CaHI (space group P4/nmm) / r2SCAN+rVV10 / calculated VBM–CBM gap: 3.61 eV
GeSiN2O (space group P21), +1.5% biaxial strain in the (100) plane / HSEsol / calculated VBM–CBM gap: 4.95 eV